NaSrMg2F7 (space group Imma) | HSE06 hybrid DFT | calculated direct gap Eg^dir 8.89 eV | calculated Eg (with SOC) 8.79 eV
CuInVO5 (space group P21/c) | r2SCAN meta-GGA | minimum vanadium–oxygen bond distance d_min 1.65 angstrom | minimum copper–oxygen bond distance d_min 1.92 angstrom | minimum indium–oxygen bond distance d_min 2.13 angstrom
Li2HCl (space group R-3m), +3% biaxial strain in the (0001) plane, other dimensions held | DFT (PBEsol) | hole conductivity effective mass (directional harmonic mean) 0.772 m_e | strain energy 4.841 meV atom⁻¹ | ⟨σ∥⟩ (tension positive) 2.477 GPa
MgPdO3 (space group R3c) | r2SCAN meta-GGA | ΔE_hull 33 meV atom⁻¹ | cohesive energy 4.35 eV/atom | mass density 5.74 g/cm^3
Cr3P (space group Pm-3n) | r2SCAN meta-GGA (remark: With all its spins parallel, the crystal lies 0.16 meV per spin above this order in r2SCAN, which is far less than in the model. So its spins don't follow the model, and none of these values can be relied on) | Curie–Weiss temperature -133 K
NbPd6Ga (space group P4/mmm) | r2SCAN meta-GGA | formation energy per atom -0.50 eV/atom
In3PSb2(010) surface (space group Cm), 20.1 Å film | HSE12s | calculated smallest direct gap 0.801 eV
YIr4Zn8 (space group I4/mmm) | r2SCAN meta-GGA | zz component of the Y electric-field-gradient tensor in its principal axis system 6.07 ×10²¹ V/m² | EFG asymmetry parameter η at the Y site 0.00
Zr4Zn2O (space group C2/m) | r2SCAN meta-GGA | atomic volume 17.6 Å3/atom
Ti2NbIn(110) surface (space group Fm-3m), 4.6 Å film | HSE06 hybrid DFT | calculated band gap Eg 0.00 eV
rhombohedral PdCoO2(0001) grown on cubic NbO(100), fit 4 | r2SCAN+rVV10 | ideal work of separation (W_sep) 5.18 J/m² | d_min (film–substrate) 2.25 angstrom | contact potential difference Φ(film) − Φ(substrate) 0.997 eV
Ca2ZnP2 (space group Cmc21), electrons | r2SCAN + spin-orbit coupling | (S²σ/τ)_max at room temperature 8.4 ×10¹⁰ W/(m K² s) | (S²σ/τ)_max at T = 600 K 22 ×10¹⁰ W/(m K² s) | (S²σ/τ)_max at T = 900 K 37 ×10¹⁰ W/(m K² s)
CaLaBi6 (space group P4/mmm) | r2SCAN+rVV10 | elastic stiffness constant C11 63.7 GPa | elastic stiffness constant C12 53.2 GPa | elastic stiffness constant C13 49.6 GPa | elastic stiffness constant C33 63.8 GPa | elastic stiffness constant C44 18.6 GPa | elastic stiffness constant C66 23.6 GPa
GaB3N3P (space group R3m) | r2SCAN meta-GGA | atomic volume 8.7 Å3/atom
MgFe2Ni3Sb3 (space group Imm2), u: 6.2, double counting: fixed, bands: r2scan, kelvin: 600 | r2SCAN+DMFT at 600 K with U = 6.2 eV and a fixed double counting | share of the density of states projected onto magnetic ions at the poorer gap edge in dynamical mean-field theory (0 if there is no gap or a wide band sets it) 0.00 %
Zr2Ni3 (space group Cmce) | SevenNet-0 (machine-learned potential) (remark: without LO-TO splitting) | highest Γ-point phonon frequency 320 cm^-1
BiAlO3 (space group Pnma) | r2SCAN + spin-orbit coupling | spin splitting ΔEVB 0.00 meV | valence-band spin-splitting coefficient α 0.00 eV Å | spin-orbit-induced spin splitting in the conduction band 0.00 meV | conduction-band spin-splitting coefficient α 0.00 eV Å
Tm(SeO3)Cl (space group Pnma) | r2SCAN meta-GGA | 1D u_rms(Tm) at 298 K 0.085 angstrom | 1D u_rms(Se) at 298 K 0.094 angstrom | 1D u_rms(Cl) at 298 K 0.139 angstrom | 1D u_rms(O) at 298 K 0.120 angstrom
Nb2MnSi2 (space group P4/mbm) | r2SCAN meta-GGA | zz component of the Nb electric-field-gradient tensor in its principal axis system -1.96 ×10²¹ V/m² | EFG asymmetry parameter η at the Nb site 0.62 | magnitude of the Nb quadrupole coupling constant 15.2 MHz | highest nuclear quadrupole resonance frequency of niobium 2.45 MHz | zz component of the Mn electric-field-gradient tensor in its principal axis system -0.36 ×10²¹ V/m² | EFG asymmetry parameter η at the Mn site 0.00
TiCo4Cu3 (space group I4/mmm) | r2SCAN meta-GGA (remark: doubtful) | calculated band gap Eg 0.00 eV
Mn4B2S6O25 (space group P-3), (10-10) surface, ending in O over O, from the bulk band edges | HSE06 hybrid DFT | CBM depth below vacuum 1.96 eV
NaCa2AsO (space group P4/mmm) | r2SCAN shifted to the HSE06 gap | zero-frequency electronic refractive index 2.49 | ε∞ 6.21 | index of refraction n for 589 nm light 2.80 | birefringence Δn at long wavelengths 0.179 | 589 nm birefringence 0.268 | direct absorption onset at α = 1 μm⁻¹ 1.72 eV
La2Rh6Sb (space group C2/m) | r2SCAN meta-GGA | ε2^inter(3 eV) 11 | ε2^inter(5 eV) 9.7
Rb3Li2AuF9 (space group P-3m1) | r2SCAN meta-GGA | 4p orbital population per Rb atom (occupied states) 6.0 | occupied Rb 4p band center relative to the valence band maximum -8.10 eV | 5d orbital population per Au atom (occupied states) 8.3 | occupied Au 5d band center relative to the valence band maximum -5.20 eV | 2p orbital population per F atom (occupied states) 5.7 | occupied F 2p band center relative to the valence band maximum -2.72 eV